tetragonal Cd1 S3 Ti1 in I$\bar{4}$2d, tetragonal
functional: r2SCAN with independent particles and HSE06's gap, at 589 nm
birefringence at 589 nm, if that lies below the direct gap: 0.048
refractive index at 589 nm, if that lies below the direct gap: 2.70